Computed values

Formula, Space group, Case, Theory, Remark, Result
tetragonal intermetallic AlRh, #141, -, PBEsol+DMFT, -, electronic heat capacity coefficient γ 5.192 mJ/(mol K²)
tetragonal Cu₂FeInSe₄ (copper iron indium selenide), #121, -, r2SCAN, -, isochoric heat capacity (50 K) 73.6 J/(mol K); isochoric heat capacity (100 K) 137.6 J/(mol K); isochoric heat capacity (200 K) 179.2 J/(mol K); isochoric heat capacity (298 K) 189.6 J/(mol K); isochoric heat capacity (600 K) 196.8 J/(mol K); isochoric heat capacity (1000 K) 198.4 J/(mol K)
cubic intermetallic Fe₃Sn, #223, -, PBEsol+DMFT, -, electronic heat capacity coefficient γ 160.44 mJ/(mol K²)
ScZrFeGe2, C2/m, -, r2SCAN, -, energy above hull 47 meV/atom; cohesive energy 5.11 eV/atom; states at Fermi level 0.36 per eV per atom; unenhanced Sommerfeld coefficient 4.20 mJ/(mol K²); density 6.48 g/cm³
YCuZnIn, F-43m, -, r2SCAN, -, energy above hull 93 meV/atom; cohesive energy 3.34 eV/atom; states at Fermi level 0.26 per eV per atom; unenhanced Sommerfeld coefficient 2.44 mJ/(mol K²); density 7.39 g/cm³
cubic intermetallic LiPtGa₂, #225, -, PBEsol, -, lowest optical phonon at the zone centre (negative if imaginary) 136.1 cm⁻¹; mean linear thermal expansion coefficient at 300 K 15.39 10⁻⁶/K; mean Grüneisen parameter at 300 K 2.013; heat capacity at constant pressure at 300 K 95.12 J/(mol K); entropy at 298.15 K 136.16 J/(mol K)
Nb2VW, P4/mmm, -, r2SCAN, -, energy above hull 58 meV/atom; cohesive energy 6.38 eV/atom; states at Fermi level 0.82 per eV per atom; unenhanced Sommerfeld coefficient 7.76 mJ/(mol K²); density 10.55 g/cm³; formation energy with spin-orbit coupling 0.001 eV/atom
orthorhombic intermetallic MnNi₂Rh₃, #65, -, r2SCAN, -, energy above hull 44 meV/atom; cohesive energy 4.92 eV/atom; states at Fermi level 1.07 per eV per atom; unenhanced Sommerfeld coefficient 15.12 mJ/(mol K²); density 10.49 g/cm³
orthorhombic intermetallic Mn₄Pd₅Cu, #47, -, r2SCAN, -, energy above hull 0.0 meV/atom; cohesive energy 4.21 eV/atom; states at Fermi level 0.17 per eV per atom; unenhanced Sommerfeld coefficient 4.0 mJ/(mol K²); density 9.38 g/cm³
orthorhombic Ni₃Sb₂ (nickel antimonide), #72, "(001) biaxial strain, ε = +1%", PBEsol+DMFT, -, electronic heat capacity coefficient γ 6.690 mJ/(mol K²)
orthorhombic intermetallic Ti₃NbZn₄, #47, -, r2SCAN, -, energy above hull 82 meV/atom; cohesive energy 3.46 eV/atom; states at Fermi level 0.47 per eV per atom; unenhanced Sommerfeld coefficient 8.88 mJ/(mol K²); density 6.70 g/cm³
amorphous 60ZrO₂–40SrO (mol%), -, -, r2SCAN+rVV10, a learned potential made the glass, vibrational entropy at 300 K 2.66 k_B per atom; zero-point energy 60.3 meV/atom